Task: estimate the LDA result for 3R-tungsten disulfide [R3m, no. 160].
Answer: unit cell volume (hexagonal axes) 151.3 Å³ and number of formula units Z 3

Task: estimate the PBEsol result for Cs₄SnPb₃Br₁₂ [I4/m, no. 87].
Answer: volume of the conventional unit cell 1555 Å³, number of formula units Z 2 and volume per atom 38.87 Å³

Task: estimate the PBE result for RuCoIrSi₆ [I4mm, no. 107].
Answer: unit cell volume (Z = 2) 264.5 Å³

Task: estimate the PBEsol result for YHf₃N₄ [P6₃/mmc, no. 194].
Answer: unit cell volume 192.0 Å³ and number of formula units Z 2

Task: estimate the r2SCAN+rVV10 result for BaTiV₂O₈ [P3̄m1, no. 164].
Answer: volume of the unit cell 184.2 Å³ and number of formula units Z 1

Task: estimate the PBEsol result for LaRuRhAs2 [I-4m2].
Answer: cell volume 185.5 Å³ and number of formula units Z 2

Q: What does r²SCAN give for InGaSc₄N₆ [Cm, no. 8]?
A: The cell volume V (Z = 2) is 319.5 Å³ and the volume per atom is 13.31 Å³.

Q: What does HSE06 give for Ta₅Se₄ [I4/m, no. 87]?
A: The unit cell volume (Z = 2) is 330.4 Å³.

Task: estimate the HSE06 result for Hf₂Ta₂O₉ [P1, no. 1].
Answer: volume of the unit cell 267.8 Å³ and number of formula units Z 2

Q: What does r²SCAN give for MgNb₂B₆ [P6/mmm, no. 191]?
A: The cell volume V is 82.50 Å³ and the number of atoms in the cell is 9.

Task: estimate the r²SCAN result for AuSb2O6 [P21/c].
Answer: unit cell volume 221.9 Å³, number of atoms in the cell 18 and volume per atom 12.33 Å³

Task: estimate the rev-vdW-DF2 result for CaGaSn [P6₃/mmc, no. 194].
Answer: unit cell volume 305.2 Å³ and number of atoms in the cell 12

Q: What does r²SCAN give for ScCu3 [P63/mmc]?
A: The unit-cell volume (Z = 2) is 113.3 Å³.

Task: estimate the r²SCAN result for Ti₂Nb₂CN₃ [P4mm, no. 99].
Answer: cell volume (8 atoms) 82.41 Å³

Task: estimate the PBEsol result for chromium tetraboride [Immm, no. 71].
Answer: conventional cell volume (Z = 2) 72.77 Å³ and volume per atom 7.277 Å³

Task: estimate the PBEsol result for Nd₂V₂O₇ [Fd3̄m, no. 227].
Answer: cell volume 1032 Å³, number of atoms in the cell 88 and volume per atom 11.72 Å³